Calculated properties

B2 TiOs in Pm3̄m was studied in PBEsol + spin-orbit coupling, where its electron-phonon resistivity at 300 K equals 4.7 micro-ohm cm.

Re3B on diamond(001) was studied in r²SCAN, where its interface energy per unit area equals 4.33 J/m^2.

Sr₄Ga₂Si₅ in P2/m was studied in r²SCAN, where its C_abs/V of a small sphere in water (400–700 nm) equals 15 μm²/μm³ and its C_abs/V of a small sphere in water (700–1350 nm) equals 7.8 μm²/μm³.

Within HSE06 + spin-orbit coupling, HgCdS (Hg fraction 0.4375)/InP (substrate: MgS₀.₁₈₇₅Se₀.₈₁₂₅(110)) (remark: this method failed a lab check: barrier for electrons) is found to have an electron barrier from Hg₀.₄₃₇₅Cd₀.₅₆₂₅S into InP of 0.577 eV.